Calculated properties

Task: estimate the PBEsol result for pyrochlore LHO.
Answer: conventional cell volume 1228 Å³, number of atoms in the cell 88 and volume per atom 13.96 Å³